Calculated properties

CdMnFe4O8 (F-43m), temperature: 300, grain: 50
functional: r²SCAN+U
remark: without scattering by spins
largest eigenvalue of κ_lat (r2SCAN+U, phonon BTE, T = 300 K): 10.20 W/mK
average lattice thermal conductivity of the isotopically pure crystal at 300 K (BTE, r2SCAN+U): 10.32 W/mK
lattice thermal conductivity along the a axis at 300 K from the Boltzmann transport equation with r2SCAN+U: 10.20 W/mK
r2SCAN+U phonon thermal conductivity in the b direction at 300 K from the Boltzmann transport equation: 10.20 W/mK
phonon thermal conductivity in the c direction at 300 K from the BTE with r2SCAN+U force constants: 10.20 W/mK

PtTiO4 (I41md), temperature: 300
functional: r²SCAN+U
largest eigenvalue of κ_lat (r2SCAN+U, phonon BTE, T = 300 K): 21.03 W/mK
average lattice thermal conductivity of the isotopically pure crystal at 300 K (BTE, r2SCAN+U): 18.24 W/mK
relative weight of four-phonon processes in the scattering of heat-conducting phonons at 300 K (r2SCAN+U Boltzmann transport): 5.1 %
r2SCAN+U BTE phonon MFP at 50% thermal conductivity accumulation at 300 K: 73.0 nm
lattice thermal conductivity along the a axis at 300 K from the Boltzmann transport equation with r2SCAN+U: 16.72 W/mK
r2SCAN+U phonon thermal conductivity in the b direction at 300 K from the Boltzmann transport equation: 16.72 W/mK

Mg15Ni14O32 (R32), temperature: 300
functional: r²SCAN+U
remark: without scattering by spins
largest eigenvalue of κ_lat (r2SCAN+U, phonon BTE, T = 300 K): 10.04 W/mK
average lattice thermal conductivity of the isotopically pure crystal at 300 K (BTE, r2SCAN+U): 9.59 W/mK
lattice thermal conductivity along the a axis at 300 K from the Boltzmann transport equation with r2SCAN+U: 9.25 W/mK
r2SCAN+U phonon thermal conductivity in the b direction at 300 K from the Boltzmann transport equation: 9.25 W/mK
phonon thermal conductivity in the c direction at 300 K from the BTE with r2SCAN+U force constants: 10.04 W/mK